Simulation summary

formula & symmetry & system & functional & remark & result \\
\hline
LiO6Ti3 & C2/m, No. 12 & - & r²SCAN & the magnetic order is undecided & net magnetization 0.04 μB/atom \\
Cu8Ga11O24Rb4Sc & P2/m, No. 10 & - & r²SCAN & - & density 6.01 g/cm^3; energy above the lowest-energy combination of other phases 98 meV/atom; crystal binding energy relative to isolated atoms 4.54 eV per atom \\
ordered AlP0.5As0.5 & R3m, No. 160 & - & PBEsol & - & compression modulus 79 GPa \\
Mn2NbPt & P4/mmm, No. 123 & - & r²SCAN & - & Nb atomic magnetic moment μ(Nb) -1.28 μ_B; Mn atomic magnetic moment μ(Mn) 3.35 μ_B; Pt atomic magnetic moment μ(Pt) 0.12 μ_B \\
Ruddlesden-Popper Al2La2O7Sr & - & (103) surface, terminated by half a layer of Sr, with O beneath & r²SCAN & - & unoccupied surface-state depth (E_c − E_ss) 0.23 eV; scalar surface stress ½ Tr f (positive if tensile) 1.4 N/m \\
AsInS4 & I-4, No. 82 & - & r²SCAN+rVV10 & - & average Bader volume per In atom 18.7 Å3; average Bader volume per As atom 14.1 Å3; average Bader volume per S atom 29.7 Å3 \\
SeV & P6_3/mmc, No. 194 & - & r²SCAN & - & calculated band gap 1.32 eV \\
Co5Zn3 & Cmmm & - & r²SCAN & - & C_abs/V of a small sphere in water (400–700 nm) 18 μm²/μm³; C_abs/V of a small sphere in water (700–1350 nm) 4.2 μm²/μm³ \\
BaGaOSr2 & P4/mmm, No. 123 & - & r²SCAN+rVV10 & - & unscreened plasma frequency 1.42 eV; root-mean-square Fermi velocity 2.23 ×10⁵ m/s; ρλ 63.4 ×10⁻¹⁶ Ω m²; smallest intraband plasma frequency 1.33 eV; ω_p,max 1.60 eV; ρλ along the most favorable axis 58.9 ×10⁻¹⁶ Ω m² \\
AlPt2 & I4/mmm, No. 139 & - & r²SCAN & - & mean atomic volume 14.6 Å3/atom \\
C18H10CrO5 & P-1, No. 2 & - & r²SCAN+rVV10 & - & electron effective mass along a direction 2° from [1−10] 2.1 m₀; electron effective mass along a direction 21° from [110] 10 m₀; m_e* at 16° from the ab-plane normal 16 m₀ \\
Al2AsB2P3 & P3m1, No. 156 & - & PET-MAD-S 1.6 (machine-learned potential) & - & compression modulus 102 GPa \\